Fe2OCl4 [C2/m, no. 12] by r2SCAN+rVV10 => unit-cell volume 287.1 Å³, number of atoms in the cell 14